DFT results

- Cd2SeS (No. 156): r²SCAN+rVV10 average Bader charge of Cd 0.88 e, average Bader charge of Se -0.82 e, average Bader charge of S -0.94 e
- Au8SeF6 (R-3), on the lattice of Au8SF6: DFT-HSE06 (remark: doubtful) calculated Eg^dir 1.154 eV